Cs2UO2(NO3)4 (101) surface (space group P2_1/c)
functional: r2SCAN+rVV10
surface energy: 0.27 J/m²

KTlBr4 (101) surface (space group Pnna), terminated by K over Br
functional: r2SCAN+rVV10
tensile surface stress averaged over directions: 0.1 N/m

IrCuO4 (110) surface (space group I4_1md), 8.8 Å film
functional: MACE-MPA-0 (machine-learned potential)
surface energy: 0.79 J/m²

Sr2HfS4 (space group Pbca)
functional: DFT (r2SCAN)
density: 4.40 g/cm³
energy above competing phases: 48 meV/atom
cohesive energy: 5.26 eV/atom

Rb2LiInAs2 (space group Ibam)
functional: r2SCAN+rVV10
energy above hull: 13 meV/atom
cohesive energy: 2.70 eV/atom
density: 4.30 g/cm³

LiInMo2O8 (lithium indium molybdate) (space group C2/c), at 600 K
functional: DFT (r2SCAN)
median free path (heat carriers): 7.4 nm
median speed (heat carriers): 2.8 km/s
median lifetime (heat carriers): 2.5 ps

NbO2F (niobium dioxyfluoride) (space group Cc)
functional: r2SCAN+rVV10, averaged at 300 K
mean hole mass: 3.29 mₑ

ordered Mg0.5Zn1.5Zr (space group P4/mmm)
functional: DFT (r2SCAN)
mean Bader basin volume (Mg): 6.3 Å³
mean Bader basin volume (Zr): 16.9 Å³
mean Bader basin volume (Zn): 22.6 Å³

ZrVGe (001) surface (space group I4/mmm)
functional: the study of adsorption in HSE06 (starting from r2SCAN's structures)
adsorption energy of H by HSE06: -0.63 eV
adsorption energy of OH by HSE06: -1.802 eV
adsorption energy of H less that of OH by HSE06: 1.17 eV

LaY4Se6 (space group Cmcm)
functional: r2SCAN+rVV10
electrons per atom (filled shells, La 5d): 1.8
electrons per atom (filled shells, La 4f): 0.2
band centre from the Fermi level (filled shells, La 4f): -2.83 eV
electrons per atom (filled shells, Y 4d): 2.1
electrons per atom (filled shells, Se 4p): 4.6
band centre from the Fermi level (filled shells, Se 4p): -4.55 eV

Na2LiSbSe4 (space group I-4)
functional: HSE06+BSE
median energy of the optical transitions: 5.273 eV

SrCa2Ir (001) surface (space group Cmcm), 4.6 Å film
functional: DFT (LDA)
calculated band gap: 0.00 eV